Calculated properties

HSE06 run on α-SnO, Na–H complex (Na_Sn–H_i) (remark: shallow levels aren't counted) finished: only thermodynamically stable charge state = 0 e
HSE06 run on InGaZnO4 [P2/m, No. 10], Ga–Mg complex (Ga_Zn–Mg_Zn), atomically ordered alloy (remark: shallow levels aren't counted) finished: only thermodynamically stable charge state = 1 e